An antimony atom occupying a tellurium lattice site in Zn$_{5}$Te$_{4}$Se in I-4, tetragonal was studied in the study of a defect (r2SCAN, along one configuration coordinate), where its room-temperature linewidth of the acceptor emission band equals 0.19 eV.